Cs2LiCr(CN)6 (space group P21/c) by r²SCAN -> electron occupation of the 2p subshell per nitrogen atom 3.6, normalized first moment of the occupied N 2p projected density of states about the VBM -2.35 eV
zinc-blende SiSn by r²SCAN -> volumetric mass density 4.482 g/cm³, average nearest-neighbor distance ⟨dNN⟩ 2.604 angstrom, unit-cell edge length a 6.014 angstrom, mean separation ⟨d⟩ between tin and its 4 closest neighbors 2.604 angstrom
MgAg3Au4 (space group I4/mmm) by r²SCAN -> ⟨V_Bader⟩(Mg) 5.7 Å3, ⟨V_Bader⟩(Ag) 16.6 Å3, ⟨V_Bader⟩(Au) 20.8 Å3
InSe2 (space group C2/m) by r²SCAN+rVV10 -> volume per atom 26.2 A^3/atom
PdGaSn3 (space group C2/m) by r²SCAN -> colour parameter L* 89, redness (a*) 0.00, b* 1, metric chroma C*ab 1
Tb3WO6(BO3) (space group P63), Tb vacancy by HSE (remark: further charges may be stable; 4f levels left out) -> trap level Et − Ev (2-/3-) 1.89 eV, trap depth Ec − Et (2-/3-) 2.97 eV
Hf2TiPd4Sb4 (space group I-42m) by r²SCAN -> formation energy -0.72 eV per atom
orthorhombic Sc2Te3 (001) on top of rhombohedral RbLaS2 (10-14) by r²SCAN+rVV10 with HSE06 band edges -> Ev(film) - Ev(substrate) 1.93 eV, Ec(film) - Ec(substrate) -1.17 eV